Simulation summary

According to r2SCAN meta-GGA, GaNi3Nb2 (No. 194) has a density ρ of 8.96 g/cm³, a cohesive energy of 5.28 eV atom⁻¹ and a N(EF) of 0.90 per eV per atom. According to r2SCAN meta-GGA, RuIrP (F-43m) has a density ρ of 12.75 g/cm³, a cohesive energy of 6.04 eV atom⁻¹ and a N(EF) of 0.81 per eV per atom. At the r2SCAN meta-GGA level, CoReSi (No. 129) shows a density ρ of 12.41 g/cm³, an energy relative to competing phases of 194 meV/atom, a cohesive energy of 5.77 eV atom⁻¹ and a N(EF) of 0.45 per eV per atom. According to DFT (PBE), A15 Ta3Sb has a density ρ of 14.84 g/cm³, an energy relative to competing phases of -5 meV/atom, a cohesive energy of 6.87 eV atom⁻¹ and a N(EF) of 0.31 per eV per atom. At the r2SCAN meta-GGA level, SrBaSiO4 (No. 156) shows a density ρ of 4.81 g/cm³ and a cohesive energy of 6.06 eV atom⁻¹. According to r2SCAN meta-GGA, AgInF4 (P21/c) has a density ρ of 5.64 g/cm³ and a cohesive energy of 3.72 eV atom⁻¹. At the r2SCAN meta-GGA level, PbAgCs2Cl5 (No. 46) shows a density ρ of 3.89 g/cm³, an energy relative to competing phases of 23 meV/atom and a cohesive energy of 3.13 eV atom⁻¹. At the r2SCAN meta-GGA level, Be2Pt6GdCs (No. 191) shows a density ρ of 11.16 g/cm³, a cohesive energy of 5.33 eV atom⁻¹ and a N(EF) of 0.30 per eV per atom. At the r2SCAN meta-GGA level, MnCuO3 (No. 2) shows a density ρ of 5.74 g/cm³, an energy relative to competing phases of 7 meV/atom and a cohesive energy of 4.63 eV atom⁻¹. According to r2SCAN meta-GGA, Sc2Hf2ZrPt5 (P4/mmm) has a density ρ of 13.82 g/cm³, a cohesive energy of 6.61 eV atom⁻¹ and a N(EF) of 0.785 per eV per atom. According to DFT (PBE), LaRb2IO6 (No. 225) has a density ρ of 5.46 g/cm³, an energy relative to competing phases of -37 meV/atom and a cohesive energy of 4.21 eV atom⁻¹. At the r2SCAN meta-GGA level, Nb3Ti2S2 (No. 139) shows a density ρ of 6.03 g/cm³, an energy relative to competing phases of 66 meV/atom, a cohesive energy of 5.82 eV atom⁻¹ and a N(EF) of 0.62 per eV per atom. At the DFT (PBE) level, ScCoO3 perovskite shows a density ρ of 5.34 g/cm³, an energy relative to competing phases of 57 meV/atom and a cohesive energy of 5.94 eV atom⁻¹. At the r2SCAN meta-GGA level, B19 IrW shows a density ρ of 20.99 g/cm³, a cohesive energy of 7.85 eV atom⁻¹ and a N(EF) of 0.59 per eV per atom. At the r2SCAN meta-GGA level, PbSiN2 (No. 33) shows a density ρ of 8.09 g/cm³, an energy relative to competing phases of 212 meV/atom and a cohesive energy of 4.80 eV atom⁻¹. At the r2SCAN meta-GGA level, Be2Ni2Nb (No. 139) shows a density ρ of 6.99 g/cm³, an energy relative to competing phases of 157 meV/atom, a cohesive energy of 4.90 eV atom⁻¹ and a N(EF) of 0.75 per eV per atom. According to r2SCAN meta-GGA, MoHf2Ge2 (No. 127) has a density ρ of 11.45 g/cm³, a cohesive energy of 5.89 eV atom⁻¹ and a N(EF) of 0.27 per eV per atom. At the DFT (PBE) level, TbK3Se3 (No. 160) shows a density ρ of 3.46 g/cm³. At the DFT (PBEsol) level, SrI2 (No. 225) shows a density ρ of 4.580 g/cm³, an average nearest-neighbor distance of 3.426 Å, an a-axis lattice constant of 7.911 Å and a mean I-site bond distance (CN = 4) of 3.426 Å. Experiment gives SrI2 (Pbca) a density of 4.55 g/cm³. According to r2SCAN meta-GGA, Mo2Ti3 (No. 139) has a density ρ of 6.88 g/cm³, a cohesive energy of 5.09 eV atom⁻¹ and a N(EF) of 1.42 per eV per atom. According to r2SCAN+U, CsCoO2 (I-42d) has a density ρ of 5.20 g/cm³. At the r2SCAN+U+rVV10 level, Co2TeO6 (No. 136) shows a density ρ of 6.62 g/cm³ and an energy relative to competing phases of -11 meV/atom. At the r2SCAN meta-GGA level, FeNa3O2 (No. 12) shows a density ρ of 2.29 g/cm³, an energy relative to competing phases of 232 meV/atom, a cohesive energy of 3.36 eV atom⁻¹ and a N(EF) of 0.20 per eV per atom. At the r2SCAN meta-GGA level, CdBaOS (No. 186) shows a density ρ of 5.17 g/cm³, an energy relative to competing phases of -45 meV/atom and a cohesive energy of 4.12 eV atom⁻¹.